Simulation summary

Al₂SiS [I-42d, No. 122] / r2SCAN meta-GGA / formation enthalpy -0.44 eV atom⁻¹
lead chloride iodide [Pnma, No. 62] / r2SCAN+rVV10 / formation enthalpy -1.10 eV atom⁻¹